According to PBEsol, Cs2Cd3Zr2S8 (space group #2) has a unit cell volume (Z = 1) of 424.6 Å³.